First-principles data

crystal  symmetry  system  functional  remark  substitutional energy [eV]
trigonal MgCdZn4O6  P3, no. 143  Li_Zn center (site 1 of 2), substitution level 1/12  r²SCAN  -  1.00
cubic BaSrPt  F-43m, no. 216  Cu_Pt center, substitution level 1/8  GAM  doubtful  1.96
tetragonal CaSi2  I41/amd, no. 141  Cd_Ca center, substitution level 1/18  PBEsol  -  3.02
akimotoite (MgSiO3)  R-3, no. 148  Ta_Mg center, substitution level 1/8  optB88-vdW  doubtful: it includes the strain energy of another functional's geometry  6.69